STeTi (P3m1) was studied in r2SCAN+rVV10, where its abs. cross section per particle volume (small sphere in water, 400–700 nm) equals 17 μm²/μm³ and its abs. cross section per particle volume (small sphere in water, 700–1350 nm) equals 5.2 μm²/μm³.
Within r²SCAN, Ti2CrGa (P4/mmm) is found to have an abs. cross section per particle volume (small sphere in water, 400–700 nm) of 8.2 μm²/μm³ and an abs. cross section per particle volume (small sphere in water, 700–1350 nm) of 4.0 μm²/μm³.